{"compound": "Fe3Al", "space_group": "Fm-3m", "method": "HSE12s", "unit cell volume (16 atoms) [Å³]": 210.8}